DFT results

Calculations on Ba2Mn2OSe2F2 (1 0 1) (space group I4/mmm) (outermost layer Ba, subsurface F, from the bulk band edges) with DFT-HSE06 yield a surface ionization energy of 3.2 eV.

With r2SCAN+U, we obtain for NiTi2O5 (1 0 0) (space group Cmcm) (outermost layer NiTi2O5, subsurface NiTi2O5, from the bulk band edges) a surface ionization energy of 6.3 eV.